Computed values

tetragonal In₃Ru (#136), holes in the valence band by HSE06+SOC => highest power factor over relaxation time (300 K) 9.9 ×10¹⁰ W/(m K² s), highest power factor over relaxation time (600 K) 31 ×10¹⁰ W/(m K² s), highest power factor over relaxation time (900 K) 51 ×10¹⁰ W/(m K² s)
orthorhombic ordered Mg₀.₂₅Zn₀.₇₅O (#31), conduction electrons by r2SCAN+SOC => highest power factor over relaxation time (300 K) 2.1 ×10¹⁰ W/(m K² s), highest power factor over relaxation time (600 K) 5.8 ×10¹⁰ W/(m K² s), highest power factor over relaxation time (900 K) 10 ×10¹⁰ W/(m K² s)
orthorhombic Zn(NH₃)CO₃ (#33), conduction electrons by HSE06+SOC => highest power factor over relaxation time (600 K) 9.2 ×10¹⁰ W/(m K² s), highest power factor over relaxation time (900 K) 17 ×10¹⁰ W/(m K² s)
monoclinic strontium monofluorophosphate (SrPO₃F) (#14), conduction electrons by r2SCAN+SOC => highest power factor over relaxation time (300 K) 2.9 ×10¹⁰ W/(m K² s), highest power factor over relaxation time (600 K) 8.2 ×10¹⁰ W/(m K² s), highest power factor over relaxation time (900 K) 15 ×10¹⁰ W/(m K² s)